[r2SCAN+U] BaMoF7 [P21/c]: unit cell volume = 550.1 Å³, number of atoms in the cell = 36
[DFT (r2SCAN)] SrPo2 [I4/mcm]: volume of the unit cell = 460.1 Å³, number of atoms in the cell = 12
[PET-MAD-S 1.6+D3(BJ) (machine-learned potential)] C9H5N [P-1]: unit-cell volume (30 atoms) = 336.5 Å³
[MACE-MPA-0 (machine-learned potential)] MnPd3Ag4 [Immm]: unit cell volume (16 atoms) = 265.2 Å³